Simulation summary

Compound  Space group  Case  Theory  Result
scandium monotelluride  Fm-3m  -  r2SCAN+rVV10  absorptive part of the interband relative permittivity at 3 eV 4.5; absorptive part of the interband relative permittivity at 5 eV 8.7
AgCuIn2S2Te2  C2  -  PET-OMAD-S+D3(BJ) (machine-learned potential)  softest optical mode frequency at q = 0 (negative if unstable) 17.97 cm^-1
V2Mo  I4/mmm  -  r²SCAN  average volume per atom 14 A^3/atom
La3Mo4O16F  P-1  Dy on La's site, site 2i at 0.22 0.72 0.38, in the growth that favours it most  r2SCAN with HSE06 band edges  formation energy (EF = Eg/2) 0.35 eV